compound & space group & case & method & remark & result \\
\hline
zircon-type scandium orthovanadate & - & (100) surface & band alignment in G0W0 (on r2SCAN's bands) & - & surface ionisation energy by G0W0 at the most stable face 9.15 eV; surface electron affinity by G0W0 at the most stable face 4.46 eV \\
lead dichloride (PbCl2) & Fm-3m & (111) surface & band alignment in G0W0 (on r2SCAN's bands) & about 0.5 eV less on a face of like energy & surface ionisation energy by G0W0 at the most stable face 8.77 eV; surface electron affinity by G0W0 3.54 eV \\